At the DFT (r2SCAN) level, Cu$_3$STe$_3$V [R3m] (remark: signs depend on the cell's orientation) shows an electronic term of the EO tensor element r$_{33}$ of -0.72 pm/V, an electronic term of the EO tensor element r$_{22}$ of -1.42 pm/V, an electronic term of the EO tensor element r$_{13}$ of -0.23 pm/V and an electronic term of the EO tensor element r$_{51}$ of -0.26 pm/V. At the DFT-PBEsol level, zinc-blende OSr [F$\bar{4}$3m] shows a mean clamped-ion dielectric constant of 3.429, a n$_∞$ (orientational average) of 1.852 and a linear birefringence (e-ray index minus o-ray index) of 0.000. When OSr (Fm-3m) is measured, the electronic permittivity is 3.31 (square of refractive index, labelled sodium D line) and the refractive index is 1.87 (at 589.3 nm, 293 K). According to DFT (r2SCAN), Na2Si2O5 [P21/c] has a Si–O nearest-neighbor distance of 1.58 Å and a Na–O nearest-neighbor distance of 2.32 Å. According to DFT (r2SCAN), YAgHfS4 [Imma] has a lattice vibrational free energy at 50 K of 34 meV atom⁻¹, a lattice vibrational free energy at 100 K of 30 meV atom⁻¹, a lattice vibrational free energy at 200 K of 11 meV atom⁻¹, a lattice vibrational free energy at 298 K of -18 meV atom⁻¹, a lattice vibrational free energy at 600 K of -150 meV atom⁻¹ and a lattice vibrational free energy at 1000 K of -384 meV atom⁻¹. According to r²SCAN+rVV10, C18H12FeN5O3 [P21] has an iron electric field gradient (V$_{zz}$) of 9.35 ×10²¹ V/m² and a (V$_{xx}$ − V$_{yy}$)/V$_{zz}$ at the Fe site of 0.16. According to LC-ωPBE, RbSe$_2$Tb [R$\bar{3}$m] (cell and ions relaxed in r2SCAN+rVV10) (remark: 4f levels left out) has a calculated minimum direct band gap of 8.36 eV. According to rSCAN, Co$_2$NbRh [P4/mmm] has a mean density of states in a window of roughly ±0.2 eV centred on E$_F$ of 0.730 states/eV per atom and a mean Fermi speed of 3.423 10⁵ m/s. According to hybrid DFT (HSE06), O$_5$SSb (010) [P$\bar{1}$] (O termination above S and O, from the bulk band edges) has a CBM depth below vacuum of 5.50 eV. At the r²SCAN+U level, LiMnPaO5 [C2/c] shows an effective valence band density of states (300 K) of 6.7e+19 cm⁻³, an E(VB) − E(VB−1) in the spin channel of the valence-band maximum of 0.23 eV and an absolute energy difference between the majority- and minority-spin VBMs of 0.32 eV. At the DFT (r2SCAN) level, CaHfPt$_2$Ti [I$\bar{4}$m2] shows a Ca 3d projected DOS at the Fermi level (states/eV per Ca atom) of 0.36, a Hf 5d projected DOS at the Fermi level (states/eV per Hf atom) of 0.40, a Ti 3d projected DOS at the Fermi level (states/eV per Ti atom) of 0.76 and a Pt 5d projected DOS at the Fermi level (states/eV per Pt atom) of 0.092. At the r²SCAN+D3(BJ) level, Li2LaLuTe4 [P2/m] shows a harmonic mean of the directional hole effective masses of 0.580 m_0. According to r²SCAN with HSE06 band edges, a magnesium antisite on the bismuth site in Bi$_6$MgO$_{16}$S$_2$ [C2] (growth environment most conducive to this defect, lattice site 4c (0.02, 0, 0.69)) (remark: further charges may be stable) has an E$_f$(q = 0, E$_F$ = E$_{VBM}$) of 1.84 eV and an E$_f$(q = -1, E$_F$ = E$_{VBM}$) of 3.00 eV. At the PET-MAD-S 1.6 (machine-learned potential) level, TaPt2 [Cmcm] (+3% shear strain between [001] and [100]) shows a strain energy of 4.828 meV atom⁻¹ and a σ$_{shear}$ of 3.181 GPa. At the DFT (r2SCAN) level, Mg5Rh4Ga2 [P-1] shows a ρλ product along the least favorable axis of 25.7 ×10⁻¹⁶ Ω m². According to B3PW91, CInOSc [R$\bar{3}$m] has a calculated electronic band gap of 1.02 eV. According to r²SCAN+U, InO$_4$W (331) [Cmmm] (O termination above InWO$_2$, from the bulk band edges) has a CBM depth below vacuum of 4.69 eV. At the DFT (r2SCAN) level, Er$_2$FeSi$_2$ [C2/m] (remark: 4f moments left out) shows a normalized volume derivative of the magnetic moment, (V/M)(dM/dV) of 1.28 and a B of 99.4 GPa. According to PBE+U, spinel Cr$_2$HgS$_4$ has a m$_{spin}$(Cr) of 2.95 μ_B. Experiment gives it an ordered moment of 2.71 μB (for Cr, 4.2 K). According to vdW-DF3-opt2, BiInS [C2/m] has a ρ of 6.71 g/cm³ and an energy above the lowest-energy combination of other phases of 52 meV atom⁻¹. According to DFT (r2SCAN), AuSc$_4$Se$_2$Te [P2/m] has an Au 5d projected DOS at the Fermi level (states/eV per Au atom) of 0.060, a Sc 3d projected DOS at the Fermi level (states/eV per Sc atom) of 0.92, a Te 5s projected DOS at the Fermi level (states/eV per Te atom) of 0.004, a Te 5p projected DOS at the Fermi level (states/eV per Te atom) of 0.077 and a Se 4p projected DOS at the Fermi level (states/eV per Se atom) of 0.063. According to dielectric-dependent PBE0, 4H-SiC covered by Si$_{0.6}$Ta$_{0.4}$O$_{1.89}$N$_{0.21}$ (remark: a learned potential made the glass) has a calculated insulator band gap of 6.298 eV. According to DFT (r2SCAN), AgPd$_2$RhSc$_4$ [R$\bar{3}$m] has an average net Bader charge per Sc atom of 1.58 e, an average net Bader charge per Rh atom of -1.83 e, an average net Bader charge per Pd atom of -1.64 e and an average net Bader charge per Ag atom of -1.22 e. At the r²SCAN+rVV10 level, amorphous In$_2$O$_3$-HfO$_2$-SnO$_2$ (molar ratio 44.9:43.5:11.6) (remark: a learned potential made the glass) shows a minimum thermal conductivity at 300 K (Cahill-Pohl model) of 0.89 W m-1 K-1, a high-temperature limit of the Cahill-Pohl minimum thermal conductivity of 0.99 W m-1 K-1, a longitudinal wave velocity of 4.93 km s⁻¹ and a transverse sound velocity of 2.48 km s⁻¹. According to r²SCAN+rVV10, K2NaScBi2 [Ibam, #72] has a convex hull distance ΔE$_{hull}$ of 0.0 meV atom⁻¹, an atomization energy per atom of 2.74 eV atom⁻¹, a ρ of 4.37 g/cm³ and a formation energy E$_f$ calculated with spin–orbit coupling (SOC) of -0.678 eV atom⁻¹.